DFT results

crystal  symmetry  case  theory  remark  result  measured
orthorhombic InLaSrO₄  Pca2₁, orthorhombic  -  r2SCAN  -  effective mass of electrons 0.45 m₀  -
3C-SiC  F-43m  Mn on Si's site  HSE06  -  0–0 transition energy for hole capture starting from charge state 0 1.16 eV; lattice relaxation energy for hole capture by the 0 charge state 0.33 eV; average phonon energy for hole capture in charge state 0 80 meV; Huang–Rhys factor (lower bound) for hole capture in the 0 charge state 4.1; classical energy barrier for hole capture by multiphonon emission at charge 0 0.53 eV; peak emission energy Eem for hole capture at charge 0 (if radiative) 0.83 eV  -
tetragonal PtAsBr  P4₂/mmc, tetragonal  -  r2SCAN+rVV10  -  density of states at the Fermi level 0.17 per eV per atom  -
Pb5MnS6  C2/m  -  r2SCAN+rVV10  -  principal component of the electric field gradient at the manganese site 2.93 ×10²¹ V/m²; asymmetry parameter of the electric field gradient at Mn 0.02; size of the Mn NMR quadrupolar coupling CQ 23.4 MHz; highest nuclear quadrupole resonance frequency of manganese 7.01 MHz  -
double perovskite YSr₂SbO₆  -  conduction-band electrons  r2SCAN + SOC  -  max. power factor/τ (Seebeck magnitude ≥ 100 μV/K, T = 300 K) 4.2 ×10¹⁰ W/(m K² s); max. power factor/τ (Seebeck magnitude ≥ 100 μV/K, T = 600 K) 27 ×10¹⁰ W/(m K² s)  -
monoclinic AuPtLa  C2/m, monoclinic  -  r2SCAN  -  average Bader charge of La 1.65 e; average Bader charge of Pt -0.99 e; average Bader charge of Au -0.66 e  -
cubic Ga₈Cu₃Pd  Pm3̄m, cubic  -  r2SCAN  -  unscreened plasma energy of the conduction electrons 7.32 eV; lowest-energy plasmon 14.57 eV; −ε1/ε2 at 633 nm 0.43; solar absorptivity of the opaque material 22 %; VLT (10 nm film) 17 %; average imaginary part of the interband relative permittivity (800–2500 nm) 51  -
monoclinic Ba₆SbAs₂I₃  C2/m, monoclinic  -  r2SCAN+rVV10  -  calculated bandgap energy 1.31 eV  -
Zn5Te4S  Imm2  electrons  r2SCAN + SOC  -  Seebeck coefficient S at T = 900 K and doping concentration 1e+18 cm⁻³ -412 uV/K; Seebeck coefficient S at T = 900 K and doping concentration 1e+19 cm⁻³ -227 uV/K; Seebeck coefficient S at T = 900 K and doping concentration 1e+20 cm⁻³ -115 uV/K  -
tetragonal AgCuSrSi₂  I4̄m2, tetragonal  -  r2SCAN  -  Sr-4d N(EF) per eV per Sr atom 0.28; Cu-3d N(EF) per eV per Cu atom 0.12; Ag-4d N(EF) per eV per Ag atom 0.079; Si-3p N(EF) per eV per Si atom 0.40  -
orthorhombic AgPdRhTi  Pmmm, orthorhombic  in the ZrRhPdAg lattice  r2SCAN  -  average nearest-neighbour interatomic distance 2.754 Å; mean bond length between the Ti site and its 12 nearest neighbours 2.852 Å  -
monoclinic Co₃Se₄  -  -  HSE06  -  E_form -0.46 eV per atom  Co0.75Se (alloy, γ): formation enthalpy -0.323 eV/atom (298.15 K, recalculated from 700 K with estimated heat capacity, electrochemical cell EMF)
Cmc2₁ Si₂N₂O(110) covered by Fm3̄m HfO₂(110)  -  -  r2SCAN+rVV10 with HSE06 band edges  -  band offset VBM(HfO₂) − VBM(Si₂N₂O) -0.20 eV; band offset CBM(HfO₂) − CBM(Si₂N₂O) -1.42 eV  -
orthorhombic Ga₂CuPSeS  C222₁, orthorhombic  -  LDA  doubtful: it includes the strain energy of another functional's geometry  enthalpy of mixing ΔH_mix from the I4̄m2 end members CuGa₂PSe₂ and CuGa₂PS₂ -0.489 meV/atom  -
β-CrPO₄  -  at a temperature of 600 K  r2SCAN+U  -  lattice contribution to the thermal conductivity parallel to a 18 W/(m K); phonon thermal conductivity along b 13 W/(m K); κ_lat (c axis) 13 W/(m K)  -
Ca2IrPt3Sn4  P-4m2  -  r2SCAN  -  density of states at the Fermi level 0.36 per eV per atom  -
trigonal Ga₂AlCo₂  P3̄m1, trigonal  -  PET-OMat-S (machine-learned potential)  -  minimum optical phonon frequency ω_min at the Γ point (imaginary modes negative) 146.9 cm^-1  -
hexagonal Al₅C₃N  P6₃mc, hexagonal  -  r2SCAN  -  mean Al Bader volume 4.3 Å3; mean C Bader volume 20.5 Å3; mean N Bader volume 18.9 Å3  -
BaPd12Si6  R-3m  -  r2SCAN  -  interband imaginary permittivity ε″ at 3 eV 9.2; interband imaginary permittivity ε″ at 5 eV 6.8  -
tetragonal Ag₂TaHf₅  P4̄m2, tetragonal  -2.4% uniaxial strain parallel to [001]  PET-MAD-S 1.6 (machine-learned potential)  -  volume 19.5 Å3/atom  -
monoclinic ZnV₅  C2/m, monoclinic  -  r2SCAN  -  CIELAB lightness 80; CIELAB a* (+ red, − green) 3; CIELAB yellow-blue coordinate b* 1; C* value in CIELAB color space 3  -
orthorhombic Al₄PtRh₃  Pmmm, orthorhombic  external pressure of 6 GPa  HSE06  -  calculated bandgap energy 0.00 eV  -
spinel Y2MgS4  Fd-3m  holes  r2SCAN + SOC  -  peak τ-scaled power factor σS²/τ at room temperature 13 ×10¹⁰ W/(m K² s); peak τ-scaled power factor σS²/τ at 600 K 34 ×10¹⁰ W/(m K² s); peak τ-scaled power factor σS²/τ at 900 K 48 ×10¹⁰ W/(m K² s)  -
triclinic AuSb₃I₁₂Br₈Cl₂₄  P1̄, triclinic  -  rev-vdW-DF2  -  E_form -0.40 eV per atom  -
cubic InCuNiTi  F4̄3m, cubic  -  LDA  -  density of electronic states g(E) within roughly 0.2 eV on either side of the Fermi level 0.488 states/eV per atom; Fermi-surface average of vF 3.257 10⁵ m/s  -
hexagonal CoSrOSe  P6₃mc, hexagonal  -  r2SCAN and HSE06  -  longitudinal piezoelectric e constant maximised over direction 0.26 C m⁻²; longitudinal d_max 2.7 pC/N; largest piezoelectric shear constant d 5.7 pC/N; absolute value of the hydrostatic piezoelectric charge coefficient 2.7 pC/N; piezoelectric voltage constant g33 maximized over crystal orientation 33.7 mV m/N; largest electromechanical coupling k_t² 0.8 %  -
orthorhombic Pd₄LaSb  Cmmm, orthorhombic  -  r2SCAN  -  11 component of the elastic stiffness tensor in Voigt notation 173 GPa; 12 component of the elastic stiffness tensor in Voigt notation 102 GPa; 13 component of the elastic stiffness tensor in Voigt notation 89.8 GPa; 22 component of the elastic stiffness tensor in Voigt notation 200 GPa; 23 component of the elastic stiffness tensor in Voigt notation 103 GPa; 33 component of the elastic stiffness tensor in Voigt notation 198 GPa  -
Ga2SnO4  Ama2  119Sn Mössbauer spectrum  r2SCAN  -  isomeric shift of Sn referred to CaSnO₃ or SnO₂ 3.23 mm/s; tin quadrupole splitting Δ 2.24 mm/s; principal component of the electric field gradient at the tin site -26.9 ×10²¹ V/m²; asymmetry parameter of the electric field gradient at Sn 0.14  -
hexagonal AlInS₃  P6₁, hexagonal  -  HSE06  -  κph at room temperature along the most thermally conductive direction, from the BTE at the HSE06 level 4.50 W/(m K)  -
monoclinic IrRuBiBa₃O₉ (110)  Cc, monoclinic  half a plane of Ba₂Bi₂ termination above O, 2 O and 2 O, from the bulk band edges  HSE06  -  CBM depth below vacuum 2.12 eV  -
rhombohedral Ru₈Ti₅Zr₃Sr₈K₈O₄₈  R3m, rhombohedral  -  r2SCAN  -  K0 168 GPa  -
monoclinic Ni₇Co₃ (310)  C2/m, monoclinic  -  r2SCAN  -  surface formation energy 2.45 J m⁻²  -